{"compound": "amorphous CaMgSi2O6", "system": "Fe on Mg's site, mean over sites, Fermi level at the valence band's top, against bcc Fe and hcp Mg", "method": "r²SCAN", "remark": "the same calculation in HSE06 failed its lab check; a learned potential made the glass", "formation energy (charge +2) [eV]": 1.94, "formation energy (charge +1) [eV]": 1.69, "formation energy (charge 0) [eV]": 3.52, "formation energy (charge -1) [eV]": 7.67}
{"compound": "zircon-type hafnium silicate", "system": "neutral O monovacancy, neutral", "method": "RPA+ on r²SCAN's orbitals", "remark": "this method missed its lab check", "formation energy (against half a free O2 molecule) [eV]": 6.19}